Calculated properties

Ta12MoO33 (C2), neutral O vacancy, site 2b at 0 -0.0 0.5, O-rich | r2SCAN | formation energy before relaxation 6.99 eV
Nb₂AlC MAX phase (P6₃/mmc, hexagonal), neutral niobium vacancy (VNb), Nb-rich growth conditions | r2SCAN | formation energy before relaxation 4.40 eV | change in total magnetization 0.0 Bohr magnetons
TiP (P6₃/mmc, hexagonal), neutral titanium vacancy (VTi), Ti-rich growth conditions | r2SCAN | formation energy before relaxation 3.73 eV | change in total magnetization 0.0 Bohr magnetons
MnCoP (Pnma), neutral Mn vacancy, Mn-rich | r2SCAN | formation energy before relaxation 1.48 eV | change in total magnetization -2.9 Bohr magnetons
YCu2 (Imma), neutral Cu vacancy, Cu-rich | r2SCAN | formation energy before relaxation 1.07 eV | change in total magnetization 0.0 Bohr magnetons
DyCuSn (P63mc), neutral Cu vacancy, Cu-rich | r2SCAN | formation energy before relaxation 1.02 eV | change in total magnetic moment excluding 4f moments 0.0 Bohr magnetons
LaMo₆Se₈ (R3̄, rhombohedral), neutral molybdenum vacancy (VMo), Mo-rich growth conditions | r2SCAN | formation energy before relaxation 2.48 eV
IrS₂ (Pnma, orthorhombic), neutral sulfur vacancy (VS), S-rich growth conditions, 4c site at fractional coordinates (0.49, 0.25, 0.72) | r2SCAN | formation energy before relaxation 2.54 eV | change in total magnetization 0.0 Bohr magnetons
witherite (BaCO₃), neutral barium vacancy (VBa), Ba-rich growth conditions | r2SCAN | formation energy before relaxation 11.15 eV
LaTaON₂ (Fmmm, orthorhombic), neutral lanthanum vacancy (VLa), La-rich growth conditions | r2SCAN (remark: Another defect let the crystal relax to a form that is 4 meV per atom lower, so the crystal is unstable at 0 K) | formation energy before relaxation 10.04 eV
α-Ta₅Si₃, neutral tantalum vacancy (VTa), Ta-rich growth conditions, 4c site at fractional coordinates (0, 0, 0) | r2SCAN | formation energy before relaxation 3.23 eV | change in total magnetization 0.0 Bohr magnetons
LaZnSbO (P4/nmm, tetragonal), neutral oxygen vacancy (VO), O-rich growth conditions | r2SCAN | formation energy before relaxation 6.54 eV | change in total magnetization 0.1 Bohr magnetons
monoclinic Ag₂CO₃, neutral silver vacancy (VAg), Ag-rich growth conditions | r2SCAN | formation energy before relaxation 0.82 eV
Zn₂TeSe (I4̄2d, tetragonal), neutral zinc vacancy (VZn), Zn-rich growth conditions | r2SCAN+rVV10 | formation energy before relaxation 3.20 eV
Pb₄Zr₃TiO₁₂ (I4mm, tetragonal), neutral titanium vacancy (VTi), Ti-rich growth conditions | r2SCAN (remark: Another defect let the crystal relax to a form that is 3 meV per atom lower, so the crystal is unstable at 0 K) | formation energy before relaxation 17.59 eV | change in total magnetization 2 Bohr magnetons
Sn₆SiO₈ (F4̄3m, cubic), neutral silicon vacancy (VSi), Si-rich growth conditions | r2SCAN (remark: Another defect let the crystal relax to a form that is 7 meV per atom lower, so the crystal is unstable at 0 K, and these numbers are for the undistorted form) | formation energy before relaxation 14.55 eV | change in total magnetization 4 Bohr magnetons
tetragonal scheelite BiVO₄ (I4₁/a, tetragonal), neutral oxygen vacancy (Vac_O), O-rich growth conditions | r2SCAN | formation energy before relaxation 4.89 eV
LaNiSi₂ (Cmcm, orthorhombic), neutral silicon vacancy (VSi), Si-rich growth conditions, 4c site at fractional coordinates (0, 0.46, 0.25) | r2SCAN | formation energy before relaxation 2.04 eV | change in total magnetization 0.0 Bohr magnetons
Ti₄GeSi₃ (P2₁/m, monoclinic), neutral germanium vacancy (VGe), Ge-rich growth conditions | r2SCAN | formation energy before relaxation 2.75 eV
InF3 (R-3c), neutral In vacancy, In-rich | r2SCAN | formation energy before relaxation 15.66 eV | change in total magnetization 1 Bohr magnetons